r²SCAN+rVV10 gives Bi2S5 (P2_1) a magnetic moment of 0.00 μB per formula unit.
DFT (r2SCAN) predicts that BaGeIrO6 (P312) (remark: the magnetic order is undecided) has a total spin moment of 0.00 μB per formula unit.
DFT (r2SCAN) gives Ta5NiGa2 (I4/mcm) a total spin moment of 0.00 μB/formula unit.
AM05 predicts that CsUAgSe3 (Cmcm) has a net moment of 2.00 μB per formula unit.
DFT (LDA) gives MnFePt3Ni3 (C2/m) (remark: another spin order may be lower) a net magnetic moment of 9.25 μB/formula unit.
DFT (r2SCAN) gives Ca6FeN5 (P6_3/mcm) a net moment of 0.00 μB/formula unit.
DFT (r2SCAN) predicts that Ge2WSe7 (Pc) has a net magnetic moment of 0.00 μB per formula unit.
r²SCAN+rVV10 predicts that AgIn3As2S2 (P-4m2) has a magnetic moment per formula unit of 0.00 μB.